Formula & Symmetry & Method & Mean Bader atomic volume of rubidium [Å^3] & Mean Bader atomic volume of calcium [Å^3] & Mean Bader atomic volume of europium [Å^3] & Mean Bader atomic volume of phosphorus [Å^3] \\
\hline
Rb2CaEuP2 & P-4m2 & r2SCAN+rVV10 & 32.8 & 15.8 & 23.1 & 48.5 \\